First-principles data

[r2SCAN+rVV10] amorphous 60B₂O₃·21.8Al₂O₃·18.2BaO (remark: a learned potential made the glass): longitudinal wave velocity = 4.80 km/s, shear sound velocity = 2.64 km/s
[HSE06] MgCd₂Hg₂Se₅ (space group #119): calculated electronic band gap = 0.94 eV
[r2SCAN shifted to the HSE06 gap] Na₃U₂TaN₆ (space group #12): calculated absorption onset relative to the band gap = 0.34 eV, direct optical absorption onset E_onset at 10 μm⁻¹ = 3.97 eV, absorption coefficient at 589 nm from direct transitions = 0.00 per μm, theoretical maximum power conversion efficiency of a 0.5 μm thick solar cell from direct absorption = 9.7 %
[r2SCAN] Mn3Ni12Cu (space group P4/mmm): second-order elastic constant C11 = 267 GPa, second-order elastic constant C12 = 160 GPa, second-order elastic constant C13 = 158 GPa, second-order elastic constant C33 = 270 GPa, second-order elastic constant C44 = 141 GPa, second-order elastic constant C66 = 142 GPa
[r2SCAN+rVV10 shifted to the HSE06 gap] In₃SbS₆ (space group #11): n∞ = 2.92, optical permittivity ε_opt = 8.53, optical constant n at 589 nm = 3.32, long-wavelength birefringence = 0.213, birefringence Δn at 589 nm = 0.316, direct optical absorption onset E_onset at 1 μm⁻¹ = 2.43 eV
[HSE06] Dy2O3 (space group Ia-3), interstitial Co (remark: 4f levels left out): triple donor level (3+/2+) above Ev = 0.70 eV, triple donor level (3+/2+) below Ec = 4.78 eV, double donor level (2+/+) above Ev = 3.06 eV, double donor level (2+/+) below Ec = 2.42 eV, donor level (+/0) above Ev = 4.55 eV, donor level (+/0) below Ec = 0.93 eV
[r2SCAN+rVV10+SOC] ZrNbAlC (space group P-3m1): formation energy = -0.68 eV atom⁻¹
[HSE06] HfO2 (space group P21/c), Sn migration by the vacancy mechanism, monoclinic, on Hf's site, paired with a vacancy of Hf, charge -4: ΔEm ([0 0 1] direction) = 2.76 eV, maximum E_saddle among steps that move the dopant = 2.76 eV
[r2SCAN+U] CaMg₂VF₈ (space group #65) (remark: without LO-TO splitting): maximum zone-center phonon frequency (no LO-TO splitting) = 503 cm⁻¹
[r2SCAN] YRh₂GeSi (space group #129): Rh–Si nearest-neighbor distance = 2.33 Å, Rh–Ge nearest-neighbor distance = 2.47 Å, Y–Rh nearest-neighbor distance = 3.12 Å
[r2SCAN+rVV10] Cs₃Bi₃PaSe₈ (space group #166): EFG Vzz (Cs) = -11.8 ×10²¹ V/m², ηQ(Cs) = 0.51, Cs NQCC (absolute value) = 0.983 MHz, highest nuclear quadrupole resonance frequency of cesium = 0.205 MHz, EFG Vzz (Bi) = 7.83 ×10²¹ V/m², ηQ(Bi) = 0.42
[r2SCAN with HSE06 band edges] ZnO(101̄0)/TaC interface (remark: this method failed its lab check): electron injection barrier = -0.19 eV, hole injection barrier = 2.69 eV